First-principles data

We ran r2SCAN+rVV10 on Y3ScO4Br4 (space group Amm2, orthorhombic) and found that its layer exfoliation energy is 17.9 meV/Å^2, its exfoliation energy is 43 meV/atom, its vacuum level difference between the two sides of the monolayer is 0.57 eV and its out-of-plane distance between a layer's outermost nuclei is 5.54 Å.

We ran r2SCAN+rVV10 on Bi2TeS2 (space group R3m, rhombohedral) and found that its layer exfoliation energy is 20.1 meV/Å^2, its ionisation energy of a free-standing layer is 6.115 eV, its 2D magnetization M_2D of a freestanding layer is 0 μB per nm², its calculated offset of the lowest direct gap above the band gap E_g in a free-standing single layer is 0.14 eV and its calculated bulk-to-monolayer band-gap widening is 0.41 eV.

When NiTeSe2 (space group P21, monoclinic) is calculated with r2SCAN+rVV10, the layer exfoliation energy is 25.5 meV/Å^2, the exfoliation energy is 140 meV/atom and the monolayer ionization potential is 5.09 eV.

When Bi2Se (space group P-3m1, trigonal) is calculated with r2SCAN+rVV10, the layer exfoliation energy is 35.6 meV/Å^2 and the exfoliation energy without dispersion correction is 19.05 meV/Å^2.

When Sn3Ge2Te6 (space group R-3m, rhombohedral) is calculated with r2SCAN+rVV10, the layer exfoliation energy is 23.6 meV/Å^2, the exfoliation energy is 33 meV/atom, the single-layer electronic density of states at the Fermi energy is 0.51 per eV per atom, the work function of the layer is 5.14 eV and the out-of-plane distance between a layer's outermost nuclei is 18.44 Å.

When BiGaCl (space group P-1) is calculated with r2SCAN+rVV10, the layer exfoliation energy is 15.0 meV/Å^2, the exfoliation energy is 91 meV/atom, the E_exf (unrelaxed layer) is 20.5 meV/Å^2 and the monolayer ionization potential is 5.07 eV.

We ran r2SCAN+rVV10 on K3Au (space group Cmcm, orthorhombic) and found that its layer exfoliation energy is 24.7 meV/Å^2 and its exfoliation energy without dispersion correction is 20.9 meV/Å^2.

When AuP10 (space group P-1, triclinic) is calculated with r2SCAN+rVV10, the layer exfoliation energy is 18.9 meV/Å^2, the exfoliation energy is 42 meV/atom, the monolayer ionization potential is 5.15 eV and the monolayer electron affinity χ is 3.96 eV.